Calculated properties

CsNaZnTe<sub>2</sub> (C2/c) was studied in r²SCAN+rVV10 shifted to the HSE06 gap, where its refractive index along a* (λ = 589 nm) equals 2.40, its refractive index n along [010] at λ = 589 nm equals 2.43 and its index of refraction along c at a wavelength of 589 nm equals 2.51.
Within r²SCAN shifted to the HSE06 gap, LiPrTiO4 (P4/nmm) is found to have a refractive index for 589 nm light polarised normal to the c axis of 2.09 and an index of refraction along c at a wavelength of 589 nm of 2.12.